First-principles data

Task: estimate the r²SCAN+U result for Ni$_{11}$O$_{18}$ (C2/m, monoclinic).
Answer: conventional cell volume 594.5 Å³, number of atoms in the cell 58 and volume per atom 10.25 Å³